We ran r2SCAN+D3(BJ) on Ti₄S₆TeSe (Cm, #8) and found that its mean separation ⟨d⟩ between selenium and its 3 closest neighbors is 2.562 Å and its mean separation ⟨d⟩ between tellurium and its 3 closest neighbors is 2.762 Å.